DFT results

Formula, Symmetry, Theory, Result
BaFeGe2, C2/m, DFT-r2SCAN, density of states at the Fermi level 0.44 per eV per atom
Cs2RbCrOF5, "Fmm2, No. 42", DFT-HSE06, calculated energy gap 2.48 eV